First-principles data

YNpAs₂ (space group #123) by r²SCAN → convex hull distance ΔE_hull 15 meV atom⁻¹, E_coh per atom 5.18 eV per atom, density of states at the Fermi level 0.17 per eV per atom, band-structure Sommerfeld coefficient γ_band 1.60 mJ/(mol K²), D_calc 7.73 g/cm3, formation energy E_f calculated with spin–orbit coupling (SOC) -1.560 eV per atom
Nb2CuSi2 (space group Immm) by r²SCAN → convex hull distance ΔE_hull 24 meV atom⁻¹, E_coh per atom 5.77 eV per atom, density of states at the Fermi level 0.42 per eV per atom, band-structure Sommerfeld coefficient γ_band 4.95 mJ/(mol K²), D_calc 7.00 g/cm3
LiNb₁₀O₁₈ (space group #14) by r²SCAN → convex hull distance ΔE_hull 32 meV atom⁻¹, E_coh per atom 6.70 eV per atom, density of states at the Fermi level 0.23 per eV per atom, band-structure Sommerfeld coefficient γ_band 15.7 mJ/(mol K²), D_calc 5.71 g/cm3
ZnBeS₂ (space group #122) by r²SCAN → vib. entropy (50 K) 5.6 J/(mol K), vib. entropy (100 K) 22.0 J/(mol K), vib. entropy (200 K) 57.6 J/(mol K), vib. entropy (298 K) 87.6 J/(mol K), vib. entropy (600 K) 150.0 J/(mol K), vib. entropy (1000 K) 199.2 J/(mol K)